First-principles data

## YBiP₂O₈ (space group I4̄m2), point defect V_O, Wyckoff site 8i, x = 0.32, y = 0, z = 0.1
DD-RSH-CAM results
remark: further charges may be stable
(+2/0) CTL above the VBM: 4.09 eV
(+2/0) CTL below the CBM: 3.57 eV
(0/-1) CTL above the VBM: 5.80 eV
(0/-1) CTL below the CBM: 1.86 eV
(-1/-2) CTL above the VBM: 6.21 eV
(-1/-2) CTL below the CBM: 1.45 eV

## CaGeF4 (space group Amm2)
r2SCAN shifted to the HSE06 gap results
photon energy at which the direct absorption coefficient reaches 1 μm⁻¹: 6.03 eV
calculated offset of the absorption onset above the band gap: 0.83 eV
photon energy at which the direct absorption coefficient reaches 10 μm⁻¹: 6.13 eV
direct absorption coefficient at 589 nm: 0.00 per μm
theoretical maximum power conversion efficiency of a 0.5 μm thick solar cell from direct absorption: 0.0 %

## PdTiAs (space group P6̄2m)
r2SCAN+SOC results
orbital moment of Ti for c-axis magnetisation: -0.002 μ_B
orbital magnetic moment of titanium with spins along the a axis: -0.005 μ_B

## chalcopyrite zinc silicon arsenide
r2SCAN with spin-orbit coupling results
r2SCAN+SOC band gap: 1.37 eV
expt.: band gap 1.7 eV (chalcopyrite, 300 K, direct)

## ZnSiO₃(110)/CuInS₂(101) interface
r2SCAN+rVV10 with HSE06 band edges results
valence band discontinuity ΔEv (positive if higher in ZnSiO₃): -2.99 eV
conduction band discontinuity ΔEc (positive if higher in ZnSiO₃): 1.37 eV

## MgZr2Pt2 (space group P4/mbm)
r2SCAN results
K0: 145 GPa

## PtCa₂P₂ (space group C2/m)
r2SCAN results
reflectance at 450 nm: 34 %
reflectance at 550 nm: 34 %
reflectance at 633 nm: 34 %
reflectance at 650 nm: 35 %

## MnNaF₄ (space group P2₁/c)
r2SCAN+U results
magnitude of the Mn quadrupole coupling constant: 18.5 MHz
max. NQR freq. (Mn): 5.40 MHz

## Ni₃Pt (space group P6₃/mmc), point defect Li_Ni, site fraction 1/18
PBEsol results
a-axis lattice constant: 5.094 Å
cell length c: 4.145 Å
doped-site bond distance d_avg, averaged over the 12 nearest neighbours: 2.546 Å
relative change in mean atomic volume: -0.093 %

## Fe₂YGe₂ (space group I4/mmm)
r2SCAN results
elastic shear modulus: 58 GPa
modulus of elasticity: 149 GPa

## amorphous Co₃₆Fe₃₆B₁₉.₂Si₄.₈Nb₄
r2SCAN results
remark: a learned potential made the glass
harmonic heat capacity at 500 K: 0.487 J g⁻¹ K⁻¹
harmonic heat capacity at 600 K: 0.495 J g⁻¹ K⁻¹

## N-ended Ta₂N(112̄1) covered by Ag(111)
r2SCAN+rVV10 results
interfacial cleavage energy: 1.41 J m-2
effective work of adhesion min(W_sep, 2γ_metal): 1.41 J m-2
Young contact angle θY: 82 °
separation between the metal and substrate slabs: 1.93 Å

## Cu₈Ir (space group I4/mmm)
r2SCAN results
reflectance at 450 nm: 59 %
reflectance at 550 nm: 63 %
reflectance at 633 nm: 66 %
reflectance at 650 nm: 66 %

## HfPt6In (space group Fm-3m)
the RPA on formation and cohesion (on r2SCAN's orbitals) results
remark: from fcc In
E_f (RPA): -0.79 eV atom⁻¹

## BeZn₄S₅ (space group I4̄m2), point defect Sᵢ
HSE06 results
(-1/-2) CTL above the VBM: 3.18 eV
(-1/-2) CTL below the CBM: 0.58 eV

## InRuLa₃ (space group Pm3̄m)
r2SCAN results
K0: 51 GPa

## BiBa₆Sb₂I₃ (space group C2/m)
r2SCAN+rVV10 results
mean net atomic charge of Ba from Bader analysis: 1.34 e
mean net atomic charge of Bi from Bader analysis: -1.80 e
mean net atomic charge of Sb from Bader analysis: -1.86 e
mean net atomic charge of I from Bader analysis: -0.85 e

## Mg2Pt5Ge (space group Pbam)
r2SCAN results
L* value: 85
colour parameter a*: -1
b* (CIELAB color): 5
chroma C*: 5

## Al₃InN₂As₂ (space group P3m1), (112̄0) plane strained biaxially by -0.5%
PBEsol results
DOS within ~0.2 eV of EF: 0.083 states/eV per atom
strain energy Es: 0.493 meV/atom
average in-plane stress (tensile positive): -0.854 GPa

## a-Si₀.₅Y₀.₅O₁.₅N₀.₁₇/4H-SiC heterojunction
r2SCAN with hybrid band edges results
remark: a learned potential made the glass; this method failed a lab check: barrier for electrons
conduction band discontinuity ΔEc (positive if higher in Si₀.₅Y₀.₅O₁.₅N₀.₁₇): 1.607 eV

## NiPd5Se8 (space group F-43m)
r2SCAN results
reflectance at 450 nm: 53 %
reflectance at 550 nm: 54 %
reflectance at 633 nm: 63 %
reflectance at 650 nm: 63 %

## interface of Mg₀.₆₈₇₅Hg₀.₃₁₂₅S with Ge (substrate: GaAs(110))
HSE06+SOC results
valence band discontinuity ΔEv (positive if higher in Mg0.6875Hg0.3125S): -2.107 eV
calculated band gap Eg of Mg0.6875Hg0.3125S: 2.590 eV
calculated band gap Eg of Ge: 0.711 eV

## In₂Sc₃N₅ (space group Immm), (100) biaxial strain, ε∥ = +3%, ε⊥ = 0
r2SCAN results
remark: without LO-TO splitting
highest optical phonon frequency at Γ: 578 cm^-1

## C₁₈H₁₈N₈NiO₂ (space group P1̄)
r2SCAN+rVV10 results
average atomic basin volume of nickel from Bader analysis: 8.8 Å^3
average atomic basin volume of carbon from Bader analysis: 9.0 Å^3
average atomic basin volume of oxygen from Bader analysis: 13.2 Å^3
average atomic basin volume of nitrogen from Bader analysis: 17.7 Å^3
average atomic basin volume of hydrogen from Bader analysis: 5.9 Å^3

## RuFeCaBa₃O₉ (space group P3m1)
PBEsol+DMFT results
largest paramagnetic-state d-shell local moment at long times: 2.932 μ_B
largest instantaneous d-shell magnetic moment: 3.185 μ_B

## Rh₃FeLi₂O₈ (space group R3̄m)
r2SCAN+U results
zz component of the Li electric-field-gradient tensor in its principal axis system: 0.05 ×10²¹ V/m²
ηQ(Li): 0.00
magnitude of the Li quadrupole coupling constant: 0.051 MHz
max. NQR freq. (Li): 0.026 MHz
zz component of the Fe electric-field-gradient tensor in its principal axis system: 0.51 ×10²¹ V/m²
ηQ(Fe): 0.00

## cubic double perovskite lead scandium tantalate
HSE06 results
volume per atom: 13.4 Å^3/atom

## In₂Ag₂Au₃ (100) (space group C2/m), d_slab = 9.2 Å
PBEsol results
WF: 4.58 eV

## geikielite (magnesium titanate) (space group R3̄), point defect V_O
r2SCAN with HSE06 band edges results
remark: further charges may be stable
number of singly occupied orbitals in the +2 charge state: 0.00
number of singly occupied orbitals in the +1 charge state: 1
number of singly occupied orbitals in the 0 charge state: 0.00

## hexagonal GaN(0001)A on a HfS₂(0001) substrate
r2SCAN+rVV10 results
work of separation (WoS): 1.10 J m-2
shortest interatomic distance across the interface: 1.68 Å
interface dipole: -0.601 eV

## SbB₃O₆ (space group C2)
r2SCAN results
remark: signs depend on the cell's orientation
piezoelectric stress constant (e34): -0.55 C/m2
piezoelectric stress constant (e36): -0.17 C/m2

## hafnium oxide (space group Pca2₁)
GW (G0W0@r2SCAN) results
calculated smallest direct band-gap energy Eg,dir: 6.79 eV
quasi-particle pole strength at the valence band top: 0.78
quasiparticle residue at the bottom of the conduction band: 0.83
bandgap calculated with spin–orbit coupling (SOC): 6.47 eV
calculated smallest direct gap including spin–orbit coupling (SOC): 6.76 eV
expt.: HfO2 (phase not stated): smallest direct gap 5.9 eV, band gap 6.0 eV (gate oxide)